r²SCAN with HSE06 band edges gives interstitial oxygen (O_i) in ordered Sn0.75Ge0.25O2 (space group Immm) a ZPL energy for electron capture by the +1 charge state of 2.07 eV, a lattice relaxation energy for electron capture by the +1 charge state of 1.02 eV, an avg. phonon energy (e⁻ capture at q = +1) of 80 meV, a lower bound on the electron–phonon coupling strength (Huang–Rhys S) for electron capture at defect charge +1 of 12.8, a classical electron capture barrier for charge state +1 of 0.27 eV and an emission peak energy for radiative electron capture in charge state +1 of 1.05 eV.
r²SCAN gives Sr5Ni2Zn5 (space group C2/m) an average Bader volume of Sr of 22.0 Å³, an average Bader volume of Ni of 24.0 Å³ and an average Bader volume of Zn of 32.5 Å³.
r²SCAN+rVV10 gives amorphous Zn65In22W7Si6 oxide (remark: a learned potential made the glass) a mass density ρ_m of 5.941 g/cm^3, a Young's modulus E of 89.462 GPa, a mean number of nearest neighbours around a cation of 4.665, a mean bond length ⟨d⟩ of 2.008 Å and a formation energy relative to the pure elements of -1.796 eV/atom.
GGA-PBEsol gives Cs2PbSbH (space group P21/m) a bulk modulus K of 14 GPa.
r²SCAN+SOC gives Al2SbAs (space group P-4m2) (remark: The undoped crystal's own electrons and holes change the coefficient by 10 μV/K or more up to 10¹⁸ per cm³ at 900 K, and the second set's often at heavier doping and lower temperature too. Those values hang on the gap, and on giving electrons and holes the same relaxation time. r2SCAN usually makes a gap too narrow. HSE06 gives these bands a gap of 1.14 eV) an a-axis Seebeck coefficient α_a (undoped, T = 600 K) of -245 uV/K, an a-axis Seebeck coefficient α_a (undoped, T = 900 K) of -155 uV/K, a thermopower S (undoped, c direction, 600 K) of -238 uV/K and a thermopower S (undoped, c direction, 900 K) of -144 uV/K.
r²SCAN gives Ti2Ag (space group I4/mmm) a bulk modulus K of 121 GPa.
r²SCAN gives Y3NiIr2Al3 (space group P-62m) a PDOS(E_F) of yttrium 4d orbitals per eV per atom of Y of 0.66, a PDOS(E_F) of nickel 3d orbitals per eV per atom of Ni of 0.39, a PDOS(E_F) of iridium 5d orbitals per eV per atom of Ir of 0.44 and a PDOS(E_F) of aluminum 3p orbitals per eV per atom of Al of 0.48.
r²SCAN+rVV10 gives Hg3ZrSe2Cl6 (space group P-3m1) a convex hull distance ΔE_hull of 11 meV atom⁻¹, a cohesive energy of 3.06 eV/atom, a mass per unit volume of 5.16 g/cm^3 and a formation energy with SOC of -1.265 eV/atom. Experimentally, Hg3ZrSe2Cl6 (phase not stated) has a density of 5.42 g/cm³ (calculated from lattice parameters, X-ray density).
r²SCAN with HSE06 band edges gives a fluorine vacancy defect (Vac_F) in Mg5(BO3)3F (space group Pnma) a transition level ε(0/+) measured from the VBM of 4.59 eV, a transition level ε(0/+) measured down from the CBM of 2.68 eV, a transition level ε(-/0) measured from the VBM of 5.58 eV and a transition level ε(-/0) measured down from the CBM of 1.68 eV.
HSE gives Pb4CdSTe4 (space group R-3m) (uniaxial strain ∥ [1-100]: +2%) a volume per atom of 31.7 Å³ per atom.
r²SCAN+rVV10 predicts that AuBi2 (space group Pa-3) has a shear modulus of 19.6 GPa, an elastic modulus of 54.1 GPa, a ν of 0.38, a mass per unit volume of 12.3 g/cm^3, a bulk modulus of 74.6 GPa and a universal anisotropy index A^U of 0.22.
r²SCAN+U+rVV10 gives InCrSbF6 (space group P1) a Weiss temperature of 1.4 K.